formula; symmetry; theory; remark; result
MoWN2; P3m1; PET-OMAD-S (machine-learned potential); -; "unit-cell volume 45.98 Å³; number of formula units Z 1"
rhombohedral NbKO3; -; TM; -; "conventional cell volume (hexagonal axes) 196.2 Å³; number of formula units Z 3"
Pd2LaBaP2; P-3m1; GGA-PBEsol; -; "unit cell volume 131.7 Å³; number of atoms in the cell 6; volume per atom 21.95 Å³"
Fe3Ni; P4/mmm; r²SCAN; -; "conventional cell volume 46.32 Å³; number of formula units Z 1"
ScI3; P-31m; DFT-LDA; -; "conventional cell volume (8 atoms) 278.4 Å³; volume per atom 34.80 Å³"
MoB; I41/amd; PET-OMat-S (machine-learned potential); -; "unit cell volume 166.1 Å³; number of formula units Z 8; volume per atom 10.38 Å³"
In9Ni4Tb11; Cmmm; r²SCAN; -; "cell volume V 1134 Å³; number of atoms in the cell 48"
LiBa4CuO10C2; I-42m; r2SCAN+U; -; "unit cell volume 506.5 Å³; number of atoms in the cell 36"
Mg2BaAs2O8; R-3; r2SCAN+D3(BJ)-ATM; -; "unit cell volume (hexagonal axes) 499.7 Å³; number of atoms in the cell 39"
BeInAl2AsTeSe3; P1; r²SCAN; -; "unit cell volume 226.6 Å³; number of atoms in the cell 9; volume per atom 25.18 Å³"
AuNCO; Cmcm; MACE-MPA-0+D3(BJ) (machine-learned potential); -; unit cell volume (Z = 4) 247.9 Å³
Be4TeS3; Pmn21; r²SCAN; -; "conventional cell volume 260.6 Å³; number of formula units Z 2"
tetragonal TiBaO3; P4mm; SOGGA; -; unit cell volume (5 atoms) 62.73 Å³
ordered Zr0.5Ti0.5O2; P21/m; GGA-PBEsol; doubtful: the cell's symmetry or starting geometry may have kept it from a lower structure; volume of the conventional unit cell (12 atoms) 136.3 Å³
Ag2SbF8; C2/m; r2SCAN+rVV10; -; "unit cell volume 311.3 Å³; number of formula units Z 2; volume per atom 14.15 Å³"
MoTe2; Pnnm; optB88-vdW; -; "unit-cell volume (Z = 2) 150.9 Å³; volume per atom 25.15 Å³"